DFT results

Formula & Functional & Valence-band spin splitting [meV] & Linear spin-splitting coefficient for holes [eV Å] & CB spin splitting [meV] & CB spin-splitting coefficient α [eV Å] \\
\hline
Kurrol's salt KPO3 & r²SCAN with spin–orbit coupling & 0.00 & 0.00 & 0.00 & 0.00 \\